Simulation summary

- Y3Rh2 [#148]: DFT-r2SCAN Y 4d electron count per atom (filled states) 1.9, Y 4d-band center vs. E_F (occupied states) -2.20 eV, Rh 4d electron count per atom (filled states) 8.5, Rh 4d-band center vs. E_F (occupied states) -2.51 eV
- La3Cu4Ge4 [Immm]: DFT-r2SCAN La 5d electron count per atom (filled states) 2.2, La 5d-band center vs. E_F (occupied states) -2.35 eV, La 4f electron count per atom (filled states) 0.2, La 4f-band center vs. E_F (occupied states) -1.78 eV, Cu 3d electron count per atom (filled states) 9.7, Cu 3d-band center vs. E_F (occupied states) -3.25 eV
- skutterudite Sn3Ir2Te3: r²SCAN+rVV10 Sn 5s electron count per atom (filled states) 1.5, DOS-weighted average of E − E_VBM over occupied Sn 5s states -7.34 eV, Sn 5p electron count per atom (filled states) 2.4, DOS-weighted average of E − E_VBM over occupied Sn 5p states -3.42 eV, Ir 5d electron count per atom (filled states) 8.1, DOS-weighted average of E − E_VBM over occupied Ir 5d states -3.02 eV
- LaAuGa [#187]: DFT-r2SCAN Ga 4s electron count per atom (filled states) 1.3, Ga 4s-band center vs. E_F (occupied states) -6.21 eV, Ga 4p electron count per atom (filled states) 2.3, Ga 4p-band center vs. E_F (occupied states) -2.07 eV